DFT results

Q: What does r²SCAN give for AlCr3 (Pm-3n, No. 223)?
A: The plasma frequency is 1.75 eV, the rms Fermi velocity is 2.13 ×10⁵ m/s and the resistivity times mean free path is 36.4 ×10⁻¹⁶ Ω m².